Simulation summary

Zr3Mn2Au (space group P4/mmm)
functional: r2SCAN
unit cell volume (6 atoms): 115.6 Å³

Yb2IrGe2 (space group C2/m)
functional: r2SCAN
unit cell volume (Z = 4): 411.8 Å³
volume per atom: 20.59 Å³

Zn5S2Se2Te (space group No. 44)
functional: PBEsol
unit cell volume: 442.0 Å³
number of formula units Z: 2

thallium thulium bismuth telluride Tl5Tm2Bi3Te10 (space group No. 63)
functional: r2SCAN+rVV10
unit cell volume: 2749 Å³
number of formula units Z: 4

Zr4CBi4 (space group No. 139)
functional: PBEsol
unit cell volume: 566.6 Å³
number of formula units Z: 2

Al4SnSiO10 (space group No. 38)
functional: SevenNet-0 (machine-learned potential)
unit cell volume (32 atoms): 332.6 Å³

CuInTeS (space group Cc)
functional: HSE06
unit cell volume: 411.0 Å³
number of atoms in the cell: 16

KBaHfNbO6 (space group No. 216)
functional: PBEsol
unit cell volume: 539.9 Å³
number of formula units Z: 4